First-principles data

Calculations on BaCaMo2O8 [I-4] with r²SCAN (remark: doubtful) yield a m_h* (harmonic average over directions) of 2.554 mₑ.

With r2SCAN+rVV10, we obtain for CaLa₂Se₄Sr [P2/m, No. 10] a plasma frequency of 3.62 eV, a root mean square (RMS) electron velocity on the Fermi surface of 5.70 ×10⁵ m/s, a figure of merit ρ_0λ of 22.5 ×10⁻¹⁶ Ω m², a minimum plasma frequency of 3.15 eV, a largest principal plasma frequency of 3.90 eV and a ρλ product along the best axis of 19.8 ×10⁻¹⁶ Ω m².

With r²SCAN, we obtain for CrKP₂S₇ [C2, No. 5] a magnetic moment per atom of 0.00 μB per atom.

Calculations on As₄Ga₂HgSn [I4̄2m, No. 121] with PET-MAD-S 1.6 (machine-learned potential) yield a compression modulus of 59 GPa.

With r²SCAN, we obtain for BiKO₁₂P₄ [P2₁, No. 4] a K-site V_zz of -2.34 ×10²¹ V/m², a η of the EFG at K of 0.94, a magnitude of the K quadrupole coupling constant of 3.41 MHz, a highest K NQR frequency of 1.94 MHz, a Bi-site V_zz of 4.77 ×10²¹ V/m² and a η of the EFG at Bi of 0.61.

With HSE06+D3, we obtain for As₃SbSe₆ [P2₁/m, No. 11] (-1.6% axial strain in the [100] direction) a theoretical minimum direct band gap of 1.108 eV, a strain energy per atom of 0.482 meV per atom and a uniaxial stress σ (positive in tension) of -0.367 GPa.

Calculations on Hf₃MgN₄ [Pm3̄m, No. 221] (applied [001]–[110] shear of +3.6%) with PET-OMAD-S (machine-learned potential) yield a softest optical mode frequency at q = 0 (negative if unstable) of 142.0 cm-1.

With r2SCAN+U, we obtain for FeO₉Sb₂Sr₃ [C2/m, No. 12] a magnetic moment per atom of 0.00 μB per atom.

Calculations on LiNbFeSn [F-43m] (+1% biaxial strain in the (001) plane) with HSE yield a theoretical band gap E_g of 1.19 eV.

With HSE, we obtain for Li2CeAgBi2 [P-3m1] a theoretical direct band gap of 0.60 eV.

Calculations on Hf2TiSe3S3 [P1] (at 3 GPa) with PET-OMAD-S+D3(BJ) (machine-learned potential) yield a cell volume per atom of 19.2 Å3/atom.

With r2SCAN+SOC, we obtain for holes in Ba2ZnSi2O7 [C2/c] a S (600 K, doping 1e+18 cm⁻³) of 758 μV/K, a S (600 K, doping 1e+19 cm⁻³) of 560 μV/K, a S (600 K, doping 1e+20 cm⁻³) of 362 μV/K and a S (600 K, doping 1e+21 cm⁻³) of 169 μV/K.

With r²SCAN, we obtain for Al₇AsSc [P4/nmm, No. 129] (NM calculation) a crystal density of 3.25 g/cm3, an atomization energy per atom of 3.82 eV/atom and a density of states at the Fermi energy of 0.291 per eV per atom.

With r2SCAN+U, we obtain for βII-lithium manganese orthosilicate (110) (outermost layer Mn, subsurface O) an outward displacement of the outermost Mn atoms relative to the slab centre of -0.21 Å.

Calculations on O₇RaSi₂Ti [P1̄, No. 2] with r²SCAN yield a ⟨V_Bader⟩(Ra) of 28.4 Å3, a ⟨V_Bader⟩(Ti) of 7.4 Å3, a ⟨V_Bader⟩(Si) of 2.7 Å3 and a ⟨V_Bader⟩(O) of 15.8 Å3.

Calculations on the hydrogen interstitial (Hᵢ) in dicalcium germanide [Pnma, No. 62] (growth conditions most conducive to defect formation) with r2SCAN with HSE06 band edges yield an E_f(q = +1, E_F = E_VBM) of 0.78 eV and an E_f(q = -1, E_F = E_VBM) of 1.01 eV.